crystal & symmetry & method & result \\
\hline
MgGa12Al6 & R-3 & DFT (r2SCAN) & stiffness matrix element C15 -5.2 GPa \\
AlSc3 & P63/mmc & DFT (r2SCAN) & stiffness matrix element C11 123 GPa; stiffness matrix element C12 41.1 GPa; stiffness matrix element C13 41.7 GPa; stiffness matrix element C33 124 GPa; stiffness matrix element C44 51.6 GPa \\
Bi2Ga2In3 & C2/m & r²SCAN+rVV10 & stiffness matrix element C46 -3.8 GPa \\
Cu3Co2Zr3 & P-62m & DFT (r2SCAN) & stiffness matrix element C11 191 GPa; stiffness matrix element C12 87.6 GPa; stiffness matrix element C13 111 GPa; stiffness matrix element C33 174 GPa; stiffness matrix element C44 63.3 GPa \\
plumbous oxide (PbO) & I4/m & r²SCAN+rVV10 & stiffness matrix element C16 1.3 GPa \\
PdZr3 & Cmcm & DFT (r2SCAN) & stiffness matrix element C11 157 GPa; stiffness matrix element C12 71.3 GPa; stiffness matrix element C13 92.4 GPa; stiffness matrix element C22 132 GPa; stiffness matrix element C23 105 GPa; stiffness matrix element C33 160 GPa \\
Ag5F7 & P-1 & DFT (r2SCAN) & stiffness matrix element C11 74.3 GPa; stiffness matrix element C12 69.1 GPa; stiffness matrix element C13 55.9 GPa; stiffness matrix element C22 81.3 GPa; stiffness matrix element C23 60.0 GPa; stiffness matrix element C33 88.3 GPa \\
Y4N3F & Cmmm & DFT (r2SCAN) & stiffness matrix element C44 89.1 GPa; stiffness matrix element C55 109 GPa; stiffness matrix element C66 82.4 GPa \\
Ga2Ir7La3 & R-3m & DFT (r2SCAN) & stiffness matrix element C11 296 GPa; stiffness matrix element C12 127 GPa; stiffness matrix element C13 133 GPa; stiffness matrix element C33 299 GPa; stiffness matrix element C44 62.3 GPa; stiffness matrix element C14 8.9 GPa \\
NiGeIrO6 & P-31c & r²SCAN+U & stiffness matrix element C11 351 GPa; stiffness matrix element C12 146 GPa; stiffness matrix element C13 90.6 GPa; stiffness matrix element C33 186 GPa; stiffness matrix element C44 73.5 GPa; stiffness matrix element C15 -11.3 GPa \\
ZnPt2Zr & Pmmn & DFT (r2SCAN) & stiffness matrix element C44 41.3 GPa; stiffness matrix element C55 39.7 GPa; stiffness matrix element C66 48.3 GPa \\
BaGeSe3 & C2/m & r²SCAN+rVV10 & stiffness matrix element C44 15.9 GPa; stiffness matrix element C55 19.1 GPa; stiffness matrix element C66 5.0 GPa; stiffness matrix element C15 5.5 GPa; stiffness matrix element C25 -1.0 GPa; stiffness matrix element C35 7.5 GPa \\
Y5ScSb6 & C2/m & r²SCAN+rVV10 & stiffness matrix element C44 55.9 GPa; stiffness matrix element C55 55.8 GPa; stiffness matrix element C66 41.5 GPa; stiffness matrix element C15 -20.0 GPa; stiffness matrix element C25 19.9 GPa; stiffness matrix element C35 -0.1 GPa \\
Pt5RhTi6 & C2/m & DFT (r2SCAN) & stiffness matrix element C44 85.7 GPa; stiffness matrix element C55 108 GPa; stiffness matrix element C66 64.7 GPa; stiffness matrix element C15 -9.7 GPa; stiffness matrix element C25 36.7 GPa; stiffness matrix element C35 -7.4 GPa \\
VCa2BaF8 & P2/m & r²SCAN+U & stiffness matrix element C44 31.0 GPa; stiffness matrix element C55 19.5 GPa; stiffness matrix element C66 30.5 GPa; stiffness matrix element C15 -18.8 GPa; stiffness matrix element C25 -0.8 GPa; stiffness matrix element C35 -4.2 GPa \\
aluminium metaphosphate (AlP3O9) & Cc & DFT (r2SCAN) & stiffness matrix element C46 -0.3 GPa \\
Ca5As4 & Cmce & r²SCAN+rVV10 & stiffness matrix element C44 24.6 GPa; stiffness matrix element C55 39.2 GPa; stiffness matrix element C66 18.2 GPa \\
C30H24MnN4O8 & P-1 & r²SCAN+rVV10 & stiffness matrix element C24 3.7 GPa; stiffness matrix element C25 -1.9 GPa; stiffness matrix element C26 -3.4 GPa; stiffness matrix element C34 9.9 GPa; stiffness matrix element C35 -2.2 GPa; stiffness matrix element C36 -13.6 GPa \\
FeNi3 & Imm2 & DFT (r2SCAN) & stiffness matrix element C44 70.0 GPa; stiffness matrix element C55 80.9 GPa; stiffness matrix element C66 67.0 GPa \\
NiAsO3 & P1 & r²SCAN+U & stiffness matrix element C44 39.2 GPa; stiffness matrix element C55 73.0 GPa; stiffness matrix element C66 56.7 GPa; stiffness matrix element C14 6.4 GPa; stiffness matrix element C15 16.9 GPa; stiffness matrix element C16 -17.5 GPa \\
Fe3Ni2Pt4 & C2/m & DFT (r2SCAN) & stiffness matrix element C11 308 GPa; stiffness matrix element C12 179 GPa; stiffness matrix element C13 150 GPa; stiffness matrix element C22 291 GPa; stiffness matrix element C23 185 GPa; stiffness matrix element C33 339 GPa \\
C2H7ClN4O4S & P-1 & r²SCAN+rVV10 & stiffness matrix element C45 0.4 GPa; stiffness matrix element C46 -3.3 GPa; stiffness matrix element C56 0.1 GPa \\
TlGaSe2 & I4/mcm & r²SCAN+rVV10 & stiffness matrix element C11 53.1 GPa; stiffness matrix element C12 22.1 GPa; stiffness matrix element C13 18.8 GPa; stiffness matrix element C33 99.2 GPa; stiffness matrix element C44 16.7 GPa; stiffness matrix element C66 13.5 GPa \\
VCaP2O7 & P-1 & r²SCAN+U & stiffness matrix element C24 -4.6 GPa; stiffness matrix element C25 4.2 GPa; stiffness matrix element C26 30.7 GPa; stiffness matrix element C34 2.8 GPa; stiffness matrix element C35 -14.0 GPa; stiffness matrix element C36 -8.4 GPa \\
MnGeS3 & P21/c & r²SCAN+rVV10 & stiffness matrix element C44 12.0 GPa; stiffness matrix element C55 9.6 GPa; stiffness matrix element C66 12.8 GPa; stiffness matrix element C15 -1.0 GPa; stiffness matrix element C25 -1.0 GPa; stiffness matrix element C35 -6.2 GPa \\
PdV2Ti & Ama2 & DFT (r2SCAN) & stiffness matrix element C44 94.4 GPa; stiffness matrix element C55 64.6 GPa; stiffness matrix element C66 63.8 GPa \\
β-copper(I) gallium oxide & - & DFT (r2SCAN) & stiffness matrix element C11 85.7 GPa; stiffness matrix element C12 62.0 GPa; stiffness matrix element C13 21.3 GPa; stiffness matrix element C22 249 GPa; stiffness matrix element C23 49.7 GPa; stiffness matrix element C33 92.1 GPa \\
BaMnAs2O8 & C2/m & r²SCAN+U & stiffness matrix element C11 104 GPa; stiffness matrix element C12 48.7 GPa; stiffness matrix element C13 26.2 GPa; stiffness matrix element C22 212 GPa; stiffness matrix element C23 48.6 GPa; stiffness matrix element C33 113 GPa \\
indium(II) sulfide (InS) & P-6m2 & r²SCAN+rVV10 and r²SCAN & stiffness matrix element C11 82.3 GPa; stiffness matrix element C12 29.7 GPa; stiffness matrix element C13 13.8 GPa; stiffness matrix element C33 34.1 GPa; stiffness matrix element C44 11.1 GPa \\
AlSc2YC & P4/mmm & DFT (r2SCAN) & stiffness matrix element C11 206 GPa; stiffness matrix element C12 53.9 GPa; stiffness matrix element C13 32.9 GPa; stiffness matrix element C33 221 GPa; stiffness matrix element C44 71.7 GPa; stiffness matrix element C66 90.4 GPa \\
Cu4Pt7Rh & P-3m1 & DFT (r2SCAN) & stiffness matrix element C11 393 GPa; stiffness matrix element C12 168 GPa; stiffness matrix element C13 160 GPa; stiffness matrix element C33 340 GPa; stiffness matrix element C44 56.4 GPa; stiffness matrix element C14 -19.4 GPa \\
BGGSe (BaGa2GeSe6) & P1 & r²SCAN+rVV10 & stiffness matrix element C24 3.7 GPa; stiffness matrix element C25 2.0 GPa; stiffness matrix element C26 -8.7 GPa; stiffness matrix element C34 -4.0 GPa; stiffness matrix element C35 5.6 GPa; stiffness matrix element C36 2.8 GPa \\